## 1L PtTe2 contacted by Zn (10-10)
r2SCAN+rVV10 results
vacuum level change (sheet-covered minus bare surface): 0.162 eV